compound, symmetry, method, result
rhombohedral AuO2Sc, R-3m, r2SCAN shifted to the HSE06 gap, refractive index for 589 nm light polarised normal to the c axis 2.80; refractive index n_c at 589 nm 2.41
orthorhombic KNaPo, Pnma, r2SCAN+rVV10 shifted to the HSE06 gap, real part of the refractive index for E ∥ a at 589 nm 2.53; refractive index along the b axis at 589 nm 2.55; refractive index n_c at 589 nm 2.60
Rb2YScTe4, P2/m, r2SCAN+rVV10 shifted to the HSE06 gap, refractive index at 589 nm normal to the ab plane 2.66; real part of the refractive index for E ∥ a at 589 nm 3.07; refractive index along the b axis at 589 nm 3.07
LiSr2ReN4, P21/m, r2SCAN shifted to the HSE06 gap, refractive index along the b axis at 589 nm 2.42; n at 589 nm along the indicatrix axis 5° from the crystallographic c axis 2.48; RI at 589 nm (almost normal to the bc plane) 2.49
monoclinic B2O6Pb3, C2/m, r2SCAN+rVV10 shifted to the HSE06 gap, refractive index n at 31° from [100] (λ = 589 nm) 2.07; refractive index along the b axis at 589 nm 2.22; n at 589 nm along the indicatrix axis 28° from the crystallographic c axis 2.24
triclinic F6HTiTl, P1, r2SCAN shifted to the HSE06 gap, n at 589 nm along the indicatrix axis 38° from the crystallographic c axis 1.62; refractive index n at 29° from [100] (λ = 589 nm) 1.66; n at 589 nm along the indicatrix axis 52° from the crystallographic c axis 1.70
orthorhombic AmCrO3, Pnma, r2SCAN+U shifted to the HSE06 gap, real part of the refractive index for E ∥ a at 589 nm 2.40; refractive index along the b axis at 589 nm 2.53; refractive index n_c at 589 nm 2.42
monoclinic MgPaRb2Se4, P2/m, r2SCAN+rVV10 shifted to the HSE06 gap, n at 589 nm along the indicatrix axis 36° from the crystallographic c axis 2.19; refractive index along the b axis at 589 nm 2.31; refractive index n at 19° from [100] (λ = 589 nm) 2.36
monoclinic Cs2S4Te, C2/m, r2SCAN+rVV10 shifted to the HSE06 gap, RI at 589 nm (almost normal to the bc plane) 2.16; refractive index along the b axis at 589 nm 3.02; n at 589 nm along the indicatrix axis 6° from the crystallographic c axis 3.30